DFT results

Stillinger-Weber (force field) predicts that Cd2Zn3SSe4 [R3m] has a volume of the conventional unit cell (hexagonal axes) of 723.4 Å³ and a number of formula units Z of 3.

r2SCAN+U predicts that CsFe3(SeO3)2F6 [P-3m1] has a volume of the conventional unit cell (Z = 1) of 275.6 Å³.